According to PBEsol+DMFT, TaRh2Cu (Fm-3m) has an electronic heat capacity coefficient γ of 2.732 mJ/(mol K²).
According to r2SCAN, MgZnGe2O6 (C2/c) has an isochoric heat capacity (50 K) of 22 J/(mol K), an isochoric heat capacity (100 K) of 69 J/(mol K), an isochoric heat capacity (200 K) of 141 J/(mol K), an isochoric heat capacity (298 K) of 181 J/(mol K), an isochoric heat capacity (600 K) of 227 J/(mol K) and an isochoric heat capacity (1000 K) of 241 J/(mol K).
At the r2SCAN level, tantalum molybdenum gallium carbide (Ta₃MoGa₂C₂) (P3m1) shows an energy above hull of 63 meV/atom, a cohesive energy of 6.76 eV/atom, a states at Fermi level of 0.39 per eV per atom, an unenhanced Sommerfeld coefficient of 7.28 mJ/(mol K²), a density of 11.94 g/cm³ and a formation energy with spin-orbit coupling of -0.464 eV/atom.
At the r2SCAN level, the Ag-Al compound Ag₄Al (Immm) shows a lowest optical phonon at the zone centre (negative if imaginary) of 57.82 cm⁻¹, a mean linear thermal expansion coefficient at 300 K of 18.79 10⁻⁶/K, a mean Grüneisen parameter at 300 K of 2.539, a heat capacity at constant pressure at 300 K of 126.55 J/(mol K) and an entropy at 298.15 K of 202.30 J/(mol K).
According to r2SCAN+U, zinc scandium molybdenum oxide (ZnScMo₃O₈) (Cc) has an isochoric heat capacity (50 K) of 31 J/(mol K), an isochoric heat capacity (100 K) of 92 J/(mol K), an isochoric heat capacity (200 K) of 192 J/(mol K), an isochoric heat capacity (298 K) of 247 J/(mol K), an isochoric heat capacity (600 K) of 302 J/(mol K) and an isochoric heat capacity (1000 K) of 316 J/(mol K).
At the r2SCAN level, the Zr-Cu compound ZrCu₂ (P6/mmm) shows an energy above hull of 22 meV/atom, a cohesive energy of 4.65 eV/atom, a states at Fermi level of 0.43 per eV per atom, an unenhanced Sommerfeld coefficient of 3.06 mJ/(mol K²) and a density of 7.99 g/cm³.
According to r2SCAN, BaPt5Si3 (Cmcm) has an energy above hull of 13 meV/atom, a cohesive energy of 5.82 eV/atom, a states at Fermi level of 0.35 per eV per atom, an unenhanced Sommerfeld coefficient of 7.38 mJ/(mol K²), a density of 12.39 g/cm³ and a formation energy with spin-orbit coupling of -0.856 eV/atom.
At the r2SCAN level, BaSi2 (P4332) shows a lowest optical phonon at the zone centre (negative if imaginary) of 58.54 cm⁻¹, a mean linear thermal expansion coefficient at 300 K of 11.36 10⁻⁶/K, a mean Grüneisen parameter at 300 K of 1.313, a heat capacity at constant pressure at 300 K of 69.54 J/(mol K) and an entropy at 298.15 K of 96.06 J/(mol K). As measured, BaSi2 (Pnma) has a linear thermal expansion coefficient of 8.2 10⁻⁶/K (293 to 923 K).
At the r2SCAN level, Cu3Au4Al2 (C2/m) shows an energy above hull of 23 meV/atom, a cohesive energy of 3.83 eV/atom, a states at Fermi level of 0.27 per eV per atom, an unenhanced Sommerfeld coefficient of 5.67 mJ/(mol K²), a density of 12.78 g/cm³ and a formation energy with spin-orbit coupling of -0.229 eV/atom.
According to r2SCAN+rVV10, quasi-harmonic to first order, at constant pressure, with the electrons' part, if any, Ba2Bi2O2Te3 (C2/m) has a heat capacity at constant pressure at 300 K by r2SCAN of 215.1 J/(mol K).
At the r2SCAN level, the La-Ag-Au compound La₆Ag₃Au (P2₁/m) shows an energy above hull of 27 meV/atom, a cohesive energy of 3.89 eV/atom, a states at Fermi level of 0.88 per eV per atom, an unenhanced Sommerfeld coefficient of 20.7 mJ/(mol K²), a density of 7.55 g/cm³ and a formation energy with spin-orbit coupling of -0.333 eV/atom.
At the PBEsol+DMFT at 600 K with a fixed double counting level, Ti₃C₂N (P3̄m1) (double counting: fixed, bands: pbesol, kelvin: 600) shows a magnetic ions' share of the states at the poorer edge of the gap by DMFT, taken as 0 if there is no gap or a wide band sets it of 0.00 % and an electronic heat capacity coefficient by DMFT of 3.42 mJ/(mol K²).
According to r2SCAN, V2Mn (I4/mmm) has an energy above hull of 13 meV/atom, a cohesive energy of 4.33 eV/atom, a states at Fermi level of 0.49 per eV per atom, an unenhanced Sommerfeld coefficient of 3.48 mJ/(mol K²) and a density of 7.02 g/cm³.
At the r2SCAN level, RhAl3 (Pm-3n) shows a lowest optical phonon at the zone centre (negative if imaginary) of 134.3 cm⁻¹, a mean linear thermal expansion coefficient at 300 K of 12.35 10⁻⁶/K, a mean Grüneisen parameter at 300 K of 2.200, a heat capacity at constant pressure at 300 K of 90.76 J/(mol K) and an entropy at 298.15 K of 106.04 J/(mol K).
At the r2SCAN level, Sc₃SbPO (P2₁/m) shows an energy above hull of 94 meV/atom, a cohesive energy of 5.42 eV/atom, a states at Fermi level of 0.39 per eV per atom, an unenhanced Sommerfeld coefficient of 5.46 mJ/(mol K²), a density of 4.06 g/cm³ and a formation energy with spin-orbit coupling of -1.948 eV/atom.
According to r2SCAN, the Ti-Ni-Bi compound Ti₄NiBi₂ (I4/mcm) has an energy above hull of 0.0 meV/atom, a cohesive energy of 4.33 eV/atom, a states at Fermi level of 0.41 per eV per atom, an unenhanced Sommerfeld coefficient of 6.79 mJ/(mol K²), a density of 8.16 g/cm³ and a formation energy with spin-orbit coupling of -0.316 eV/atom.
According to PBEsol+DMFT, the V-Pt compound VPt₄ (C2/m) (keeping the VAu₄ lattice) has an electronic heat capacity coefficient γ of 21.005 mJ/(mol K²).
At the r2SCAN+rVV10 level, cesium silver europium chloride (Cs₂AgEuCl₆) (Fm3̄m) shows an energy above hull of 0.0 meV/atom, a cohesive energy of 3.59 eV/atom, a states at Fermi level of 0.36 per eV per atom, an unenhanced Sommerfeld coefficient of 8.6 mJ/(mol K²) and a density of 4.02 g/cm³.
At the r2SCAN level, HfPtPd2 (P4/mmm) shows a lowest optical phonon at the zone centre (negative if imaginary) of 103.0 cm⁻¹, a mean linear thermal expansion coefficient at 300 K of 9.032 10⁻⁶/K, a mean Grüneisen parameter at 300 K of 2.327, a heat capacity at constant pressure at 300 K of 98.36 J/(mol K) and an entropy at 298.15 K of 149.32 J/(mol K).
At the r2SCAN level, titanium rhodium germanide (Ti₂Rh₅Ge) (Pbam) shows an energy above hull of 0.0 meV/atom, a cohesive energy of 5.90 eV/atom, a states at Fermi level of 0.42 per eV per atom, an unenhanced Sommerfeld coefficient of 8.00 mJ/(mol K²) and a density of 10.15 g/cm³.
According to r2SCAN, LuRhIn (Pnma) has an energy above hull of 7 meV/atom, a cohesive energy of 4.87 eV/atom, a states at Fermi level of 0.44 per eV per atom, an unenhanced Sommerfeld coefficient of 3.09 mJ/(mol K²) and a density of 10.73 g/cm³.
According to r2SCAN, vanadium ruthenium germanide (VRu₄Ge₃) (I4/mmm) has an energy above hull of 57 meV/atom, a cohesive energy of 5.48 eV/atom, a states at Fermi level of 0.29 per eV per atom, an unenhanced Sommerfeld coefficient of 5.44 mJ/(mol K²) and a density of 10.33 g/cm³.
At the r2SCAN level, Sc3CSeF (P21/m) shows an energy above hull of 60 meV/atom, a cohesive energy of 5.69 eV/atom, a states at Fermi level of 0.48 per eV per atom, an unenhanced Sommerfeld coefficient of 6.78 mJ/(mol K²) and a density of 4.18 g/cm³.
According to r2SCAN, lanthanum magnesium nickel germanide (La₂MgNi₄Ge₃) (P4̄m2) has an energy above hull of 25 meV/atom, a cohesive energy of 4.58 eV/atom, a states at Fermi level of 0.56 per eV per atom, an unenhanced Sommerfeld coefficient of 13.1 mJ/(mol K²) and a density of 7.19 g/cm³.
According to r2SCAN+rVV10, BaLa2Se4 (Cmcm) has a vibrational entropy (50 K) of 51.1 J/(mol K), a vibrational entropy (100 K) of 130.2 J/(mol K), a vibrational entropy (200 K) of 236.6 J/(mol K), a vibrational entropy (298 K) of 303.8 J/(mol K), a vibrational entropy (600 K) of 423.5 J/(mol K) and a vibrational entropy (1000 K) of 512.4 J/(mol K).
According to r2SCAN, scandium indium nitride (Sc₄InN₃) (P6₃/mmc) has an isochoric heat capacity (50 K) of 20.0 J/(mol K), an isochoric heat capacity (100 K) of 61.6 J/(mol K), an isochoric heat capacity (200 K) of 128.0 J/(mol K), an isochoric heat capacity (298 K) of 160.0 J/(mol K), an isochoric heat capacity (600 K) of 188.0 J/(mol K) and an isochoric heat capacity (1000 K) of 195.2 J/(mol K).
At the r2SCAN, quasi-harmonic to first order, at constant pressure, with the electrons' part, if any level, the Mg-Ni-In compound Mg₂NiIn₈ (P4/mmm) shows a heat capacity at constant pressure at 300 K by r2SCAN of 288 J/(mol K).
According to r2SCAN, the Hf-Pd-Au compound HfPd₄Au₃ (I4/mmm) has an energy above hull of 35 meV/atom, a cohesive energy of 4.61 eV/atom, a states at Fermi level of 0.46 per eV per atom, an unenhanced Sommerfeld coefficient of 8.64 mJ/(mol K²), a density of 15.13 g/cm³ and a formation energy with spin-orbit coupling of -0.484 eV/atom.
At the r2SCAN level, barium zirconium borate (BaZr(BO3)2) (R3̄c) shows an isochoric heat capacity (50 K) of 36 J/(mol K), an isochoric heat capacity (100 K) of 79 J/(mol K), an isochoric heat capacity (200 K) of 131 J/(mol K), an isochoric heat capacity (298 K) of 163 J/(mol K), an isochoric heat capacity (600 K) of 213 J/(mol K) and an isochoric heat capacity (1000 K) of 234 J/(mol K).
According to r2SCAN, La₂Ta₂O₇F₂ (C2/m) has an isochoric heat capacity (50 K) of 46 J/(mol K), an isochoric heat capacity (100 K) of 124 J/(mol K), an isochoric heat capacity (200 K) of 217 J/(mol K), an isochoric heat capacity (298 K) of 260 J/(mol K), an isochoric heat capacity (600 K) of 304 J/(mol K) and an isochoric heat capacity (1000 K) of 316 J/(mol K).
According to PBEsol+DMFT, a (100) slab of hafnium iron nickel silicide (HfFeNiSi₂) (I4̄m2) (3.7 Å thick film) has an electronic heat capacity coefficient γ of 13.590 mJ/(mol K²).
At the r2SCAN+rVV10 level, rubidium gold plutonium telluride (RbAuPuTe₃) (Cmcm) shows an energy above hull of 1 meV/atom, a cohesive energy of 3.64 eV/atom, a states at Fermi level of 0.27 per eV per atom, an unenhanced Sommerfeld coefficient of 3.84 mJ/(mol K²), a density of 7.60 g/cm³ and a formation energy with spin-orbit coupling of -0.993 eV/atom.